Simulation summary

cubic Th4Sn3 intermetallic [I-43d] by DFT-PBE -> cell volume (28 atoms) 873.6 Å³
triclinic C14H18N4O2 [P-1] by r2SCAN+rVV10 -> cell volume (Z = 2) 656.6 Å³
YFe3 [R-3m] by DFT (r2SCAN) -> cell volume (hexagonal axes, 36 atoms) 567.7 Å³
Sr2HfTiO6 [I4/m] by PBE+U -> cell volume 263.1 Å³, number of formula units Z 2, volume per atom 13.15 Å³
orthorhombic InAlPSb [Pmc21] by DFT (r2SCAN) -> cell volume 217.2 Å³, number of atoms in the cell 8
cubic HfCuAl intermetallic [F-43m] by DFT-PBEsol -> cell volume 208.1 Å³, number of formula units Z 4
NaVW2O8 [P2] by r2SCAN+U -> cell volume 136.8 Å³, number of atoms in the cell 12, volume per atom 11.40 Å³
rhombohedral In4GaPSb4 [R3m] by DFT (r2SCAN) -> cell volume (hexagonal axes) 966.8 Å³, number of atoms in the cell 30